| Compound | Symmetry | System | Theory | Remark | Result |
|---|---|---|---|---|---|
| (100)-oriented Sr2V3O8 surface | C2/m, No. 12 | Sr-terminated, with 4 O beneath, from the bulk band edges | r2SCAN+U | The ionisation energy lies outside the usual range, so it may be wrong | surface electron affinity 0.52 eV |
| VFeRh2 | I4/mmm, No. 139 | - | r2SCAN | - | V 3d PDOS at E_F (states/eV/V atom) 1.14; Fe 3d PDOS at E_F (states/eV/Fe atom) 0.70; Rh 4d PDOS at E_F (states/eV/Rh atom) 0.50 |
| RbGaPH | P3m1 | - | r2SCAN shifted to the HSE06 gap | - | n_∞ 2.41; electronic contribution to the dielectric constant 5.82; refractive index at 589 nm 2.63; static electronic birefringence 0.323; optical birefringence at 589 nm 0.445; direct-transition absorption onset at α = 1 × 10⁴ cm⁻¹ 2.60 eV |
| YSc2Al | P4/mmm, No. 123 | - | SCAN+rVV10 | - | density of states within about 0.4 eV of the Fermi energy 1.193 states/eV per atom |
| (11-20)-oriented NiPt surface | P3m1, No. 156 | 4.0 Å thick | PBEsol+DMFT | - | maximum dynamically screened moment of a d shell in the paramagnetic state 0.767 Bohr magnetons; maximum short-time (τ = 0) d-shell moment 1.063 Bohr magnetons |
| Mn(SO4)F | P-1, No. 2 | - | r2SCAN+U shifted to the HSE06 gap | - | direct-transition absorption onset at α = 1 × 10⁴ cm⁻¹ 3.01 eV; theoretical optical absorption onset relative to E_g 0.09 eV; direct-transition absorption onset at α = 10 × 10⁴ cm⁻¹ 3.52 eV; direct absorption coefficient at 589 nm 0.00 per μm; theoretical maximum power conversion efficiency of a 0.5 μm thick solar cell from direct absorption 4.3 % |
| Ca6Sb2ON | Fm-3m, No. 225 | - | r2SCAN | - | zz component of the Ca electric-field-gradient tensor in its principal axis system -6.44 ×10²¹ V/m²; Ca-site field-gradient asymmetry parameter 0.00; unsigned quadrupole coupling constant (QCC) of Ca 6.35 MHz; position of the highest-frequency peak in the calcium NQR spectrum 1.36 MHz; zz component of the Sb electric-field-gradient tensor in its principal axis system 0.00 ×10²¹ V/m²; zz component of the O electric-field-gradient tensor in its principal axis system 0.00 ×10²¹ V/m² |
| MnReF6 | R-3, No. 148 | - | r2SCAN+U | - | cell volume per atom 14.2 A^3/atom |